Computed values

1. Rb3NaZn2H8 in P-3m1: r2SCAN meta-GGA average Bader volume per Rb atom 28.6 Å3, average Bader volume per Na atom 10.1 Å3, average Bader volume per Zn atom 17.2 Å3, average Bader volume per H atom 13.5 Å3
2. C₁₄H₂₂I₂N₂O₄PtS₂ in P1̄, #2: r2SCAN+rVV10 average Bader volume per I atom 49.4 Å3